DFT results

According to r2SCAN meta-GGA, NbMn2 (Fd-3m, No. 227) has a principal EFG component Vzz at the Nb site of 1.13 ×10²¹ V/m², a ηQ(Nb) of 0.39, a size of the Nb NMR quadrupolar coupling CQ of 8.78 MHz, a Nb NQR frequency ν_NQR (highest line) of 1.45 MHz, a principal EFG component Vzz at the Mn site of 0.20 ×10²¹ V/m² and a ηQ(Mn) of 0.73. According to r2SCAN+rVV10, NbSe2ICl (P-1) has a principal EFG component Vzz at the Nb site of 6.89 ×10²¹ V/m², a ηQ(Nb) of 0.52, a size of the Nb NMR quadrupolar coupling CQ of 53.3 MHz, a Nb NQR frequency ν_NQR (highest line) of 8.68 MHz, a principal EFG component Vzz at the I site of -41.6 ×10²¹ V/m² and a ηQ(I) of 0.69. According to r2SCAN meta-GGA, Ca10(AsO4)6(CO3) (P1, No. 1) has a principal EFG component Vzz at the C site of 3.27 ×10²¹ V/m² and a ηQ(C) of 0.11. According to r2SCAN+rVV10, Rb2Ag2MgBr6 (C2/m, No. 12) has a principal EFG component Vzz at the Mg site of 1.00 ×10²¹ V/m², a ηQ(Mg) of 0.12, a size of the Mg NMR quadrupolar coupling CQ of 4.80 MHz and a Mg NQR frequency ν_NQR (highest line) of 1.44 MHz. At the r2SCAN+rVV10 level, MnThTe3 (Cmcm) shows a principal EFG component Vzz at the Mn site of -4.52 ×10²¹ V/m², a ηQ(Mn) of 0.06, a size of the Mn NMR quadrupolar coupling CQ of 36.1 MHz, a Mn NQR frequency ν_NQR (highest line) of 10.8 MHz, a principal EFG component Vzz at the Th site of -13.6 ×10²¹ V/m² and a ηQ(Th) of 0.71. At the r2SCAN meta-GGA level, LaPd2CuGa2 (Cmmm, No. 65) shows a principal EFG component Vzz at the Ga site of -6.63 ×10²¹ V/m², a ηQ(Ga) of 0.13, a size of the Ga NMR quadrupolar coupling CQ of 27.4 MHz and a Ga NQR frequency ν_NQR (highest line) of 13.8 MHz. At the r2SCAN meta-GGA level, Ti6Sn2S (P-62m, No. 189) shows a principal EFG component Vzz at the Sn site of 16.5 ×10²¹ V/m², a ηQ(Sn) of 0.00, a principal EFG component Vzz at the S site of -1.95 ×10²¹ V/m², a ηQ(S) of 0.00, a size of the S NMR quadrupolar coupling CQ of 3.27 MHz and a S NQR frequency ν_NQR (highest line) of 1.64 MHz. At the r2SCAN meta-GGA level, SrMg6Ag6 (Immm, No. 71) shows a principal EFG component Vzz at the Sr site of 1.16 ×10²¹ V/m², a ηQ(Sr) of 0.95, a size of the Sr NMR quadrupolar coupling CQ of 8.58 MHz and a Sr NQR frequency ν_NQR (highest line) of 1.32 MHz. At the r2SCAN meta-GGA level, LiPbUS4 (Imma, No. 74) shows a principal EFG component Vzz at the Li site of -0.096 ×10²¹ V/m², a ηQ(Li) of 0.35, a size of the Li NMR quadrupolar coupling CQ of 0.092 MHz, a Li NQR frequency ν_NQR (highest line) of 0.047 MHz, a principal EFG component Vzz at the Pb site of -14.5 ×10²¹ V/m² and a ηQ(Pb) of 0.21. According to r2SCAN meta-GGA, ScCu2Zn4 (I4/mmm, No. 139) has a principal EFG component Vzz at the Sc site of 0.57 ×10²¹ V/m², a ηQ(Sc) of 0.00, a size of the Sc NMR quadrupolar coupling CQ of 3.01 MHz, a Sc NQR frequency ν_NQR (highest line) of 0.644 MHz, a principal EFG component Vzz at the Cu site of -3.32 ×10²¹ V/m² and a ηQ(Cu) of 0.00. At the r2SCAN+U level, KYCu2O4 (P4/mmm) shows a principal EFG component Vzz at the Cu site of -2.78 ×10²¹ V/m², a ηQ(Cu) of 0.00, a size of the Cu NMR quadrupolar coupling CQ of 14.8 MHz, a Cu NQR frequency ν_NQR (highest line) of 7.39 MHz, a principal EFG component Vzz at the O site of 11.3 ×10²¹ V/m² and a ηQ(O) of 0.37. At the r2SCAN+U+rVV10 level, MgMn3I8 (R-3m, No. 166) shows a principal EFG component Vzz at the Mg site of 0.00 ×10²¹ V/m², a principal EFG component Vzz at the Mn site of -0.039 ×10²¹ V/m², a size of the Mn NMR quadrupolar coupling CQ of 0.315 MHz and a Mn NQR frequency ν_NQR (highest line) of 0.093 MHz. According to r2SCAN meta-GGA, MnRh3Al2 (P4/mmm) has a principal EFG component Vzz at the Mn site of 0.57 ×10²¹ V/m², a ηQ(Mn) of 0.00, a size of the Mn NMR quadrupolar coupling CQ of 4.56 MHz, a Mn NQR frequency ν_NQR (highest line) of 1.37 MHz, a principal EFG component Vzz at the Al site of -0.17 ×10²¹ V/m² and a ηQ(Al) of 0.00. According to r2SCAN+U, KMnNpO6 (P312) has a principal EFG component Vzz at the K site of -2.19 ×10²¹ V/m², a ηQ(K) of 0.00, a size of the K NMR quadrupolar coupling CQ of 3.19 MHz, a K NQR frequency ν_NQR (highest line) of 1.60 MHz, a principal EFG component Vzz at the Mn site of -0.32 ×10²¹ V/m² and a ηQ(Mn) of 0.00. At the r2SCAN meta-GGA level, Sc3CoIr2Sn3 (P-62m, No. 189) shows a principal EFG component Vzz at the Sc site of 3.28 ×10²¹ V/m², a ηQ(Sc) of 0.51, a size of the Sc NMR quadrupolar coupling CQ of 17.4 MHz, a Sc NQR frequency ν_NQR (highest line) of 3.63 MHz, a principal EFG component Vzz at the Co site of 13.3 ×10²¹ V/m² and a ηQ(Co) of 0.01. At the r2SCAN meta-GGA level, NaAmO2 (I41/amd) shows a principal EFG component Vzz at the Na site of 2.05 ×10²¹ V/m², a ηQ(Na) of 0.00, a size of the Na NMR quadrupolar coupling CQ of 5.15 MHz, a Na NQR frequency ν_NQR (highest line) of 2.57 MHz, a principal EFG component Vzz at the O site of 0.53 ×10²¹ V/m² and a ηQ(O) of 0.46. According to r2SCAN meta-GGA, CaPt2B2C (I4/mmm, No. 139) has a principal EFG component Vzz at the Ca site of 1.38 ×10²¹ V/m², a ηQ(Ca) of 0.00, a size of the Ca NMR quadrupolar coupling CQ of 1.37 MHz, a Ca NQR frequency ν_NQR (highest line) of 0.293 MHz, a principal EFG component Vzz at the B site of -1.99 ×10²¹ V/m² and a ηQ(B) of 0.00. At the r2SCAN meta-GGA level, calcium disilicide (CaSi2) (P4_332, No. 212) shows a principal EFG component Vzz at the Ca site of 2.36 ×10²¹ V/m², a ηQ(Ca) of 0.00, a size of the Ca NMR quadrupolar coupling CQ of 2.33 MHz, a Ca NQR frequency ν_NQR (highest line) of 0.500 MHz, a principal EFG component Vzz at the Si site of -2.97 ×10²¹ V/m² and a ηQ(Si) of 0.00. At the r2SCAN meta-GGA level, RaSrCaMoO6 (F-43m, No. 216) shows a principal EFG component Vzz at the Ra site of 0.00 ×10²¹ V/m², a principal EFG component Vzz at the Sr site of 0.00 ×10²¹ V/m², a principal EFG component Vzz at the Ca site of 0.00 ×10²¹ V/m², a principal EFG component Vzz at the Mo site of 0.00 ×10²¹ V/m², a principal EFG component Vzz at the O site of 0.90 ×10²¹ V/m² and a ηQ(O) of 0.42. According to r2SCAN meta-GGA, Sc4Pt3Al16 (P4/mmm, No. 123) has a principal EFG component Vzz at the Sc site of 1.73 ×10²¹ V/m², a ηQ(Sc) of 0.95, a size of the Sc NMR quadrupolar coupling CQ of 9.18 MHz and a Sc NQR frequency ν_NQR (highest line) of 1.78 MHz. According to r2SCAN meta-GGA, Na2LiIrH6 (P-3m1, No. 164) has a principal EFG component Vzz at the Na site of 1.50 ×10²¹ V/m², a ηQ(Na) of 0.00, a size of the Na NMR quadrupolar coupling CQ of 3.77 MHz, a Na NQR frequency ν_NQR (highest line) of 1.89 MHz, a principal EFG component Vzz at the Li site of -0.31 ×10²¹ V/m² and a ηQ(Li) of 0.00. At the r2SCAN meta-GGA level, Mg6Se5S (C2/m, No. 12) shows a principal EFG component Vzz at the S site of 0.148 ×10²¹ V/m², a ηQ(S) of 0.13, a size of the S NMR quadrupolar coupling CQ of 0.249 MHz and a S NQR frequency ν_NQR (highest line) of 0.125 MHz. At the r2SCAN+U level, NaFeZr2F11 (C2/m) shows a principal EFG component Vzz at the Na site of 1.73 ×10²¹ V/m², a ηQ(Na) of 0.21, a size of the Na NMR quadrupolar coupling CQ of 4.35 MHz, a Na NQR frequency ν_NQR (highest line) of 2.19 MHz, a principal EFG component Vzz at the Fe site of 19.3 ×10²¹ V/m² and a ηQ(Fe) of 0.11. According to r2SCAN meta-GGA, Fe2Rh4Pt3 (P-1, No. 2) has a principal EFG component Vzz at the Fe site of 1.15 ×10²¹ V/m² and a ηQ(Fe) of 0.36. At the r2SCAN meta-GGA level, Sc2Zr (R32, No. 155) shows a principal EFG component Vzz at the Zr site of 5.87 ×10²¹ V/m², a ηQ(Zr) of 0.00, a size of the Zr NMR quadrupolar coupling CQ of 25.0 MHz and a Zr NQR frequency ν_NQR (highest line) of 7.49 MHz. According to r2SCAN+rVV10, GdNHBr (P63mc) has a principal EFG component Vzz at the Gd site of 33.3 ×10²¹ V/m², a ηQ(Gd) of 0.00, a size of the Gd NMR quadrupolar coupling CQ of 1021 MHz, a Gd NQR frequency ν_NQR (highest line) of 511 MHz, a principal EFG component Vzz at the N site of 4.23 ×10²¹ V/m² and a ηQ(N) of 0.01. According to r2SCAN meta-GGA, Ni6CuAl3 (P2_1/m, No. 11) has a principal EFG component Vzz at the Cu site of 1.44 ×10²¹ V/m², a ηQ(Cu) of 0.01, a size of the Cu NMR quadrupolar coupling CQ of 7.64 MHz and a Cu NQR frequency ν_NQR (highest line) of 3.82 MHz. At the r2SCAN meta-GGA level, Sc4N2S3 (C2/m) shows a principal EFG component Vzz at the N site of -1.70 ×10²¹ V/m², a ηQ(N) of 0.16, a size of the N NMR quadrupolar coupling CQ of 0.840 MHz and a N NQR frequency ν_NQR (highest line) of 0.663 MHz. At the r2SCAN meta-GGA level, ZrCo3B2 (P6/mmm, No. 191) shows a principal EFG component Vzz at the Zr site of 4.43 ×10²¹ V/m², a ηQ(Zr) of 0.00, a size of the Zr NMR quadrupolar coupling CQ of 18.8 MHz, a Zr NQR frequency ν_NQR (highest line) of 5.65 MHz, a principal EFG component Vzz at the Co site of 2.20 ×10²¹ V/m² and a ηQ(Co) of 0.34. At the r2SCAN meta-GGA level, TiTaRhPt (I-4m2) shows a principal EFG component Vzz at the Ti site of -0.69 ×10²¹ V/m², a ηQ(Ti) of 0.00, a size of the Ti NMR quadrupolar coupling CQ of 4.12 MHz, a Ti NQR frequency ν_NQR (highest line) of 0.884 MHz and a ηQ(Ta) of 0.00. According to r2SCAN+U+rVV10, MnIn2Br6Cl2 (C2/m, No. 12) has a principal EFG component Vzz at the Mn site of 0.25 ×10²¹ V/m², a ηQ(Mn) of 0.31, a size of the Mn NMR quadrupolar coupling CQ of 2.03 MHz, a Mn NQR frequency ν_NQR (highest line) of 0.597 MHz, a principal EFG component Vzz at the In site of -7.96 ×10²¹ V/m² and a ηQ(In) of 0.50. At the r2SCAN meta-GGA level, YbNiGa4 (Cmcm) shows a principal EFG component Vzz at the Ni site of -1.23 ×10²¹ V/m², a ηQ(Ni) of 0.85, a size of the Ni NMR quadrupolar coupling CQ of 4.82 MHz and a Ni NQR frequency ν_NQR (highest line) of 2.68 MHz.